crystal; symmetry; theory; spread of the SC gap Δ(k) over the FS (r2SCAN, incl. any SOC correction) [%]; intrinsic London penetration depth from r²SCAN, with any correction for spin-orbit coupling [nm]; ξ_clean (r²SCAN, incl. spin-orbit coupling correction, if any) [nm]; λ × mean-squared phonon energy from r2SCAN (SOC correction included, if any) [meV²]; r2SCAN logarithmically averaged phonon energy ħω_log, with the spin-orbit coupling correction if any [meV]
B20 TcSi; -; DFT-r2SCAN; 26; 77; 86; 365; 21.4
ZrMoN; P4/nmm; DFT-r2SCAN; 75; 48; 329; 613; 28.2